Calculated properties

Compound & Symmetry & Theory & Width of the photon-energy range with hyperbolic dispersion [eV] & Interband ε_2 averaged over 800–2500 nm \\
\hline
SrMg2PtIn & I4mm & r2SCAN & 0.00 & 31 \\
In5Ga6 & No. 12 & r2SCAN & 0.00 & 113 \\
Mg3Pd3Ga8 & Immm & r2SCAN & 0.00 & 45 \\
CaCu3Al2 & Cmmm & r2SCAN & 0.00 & 39 \\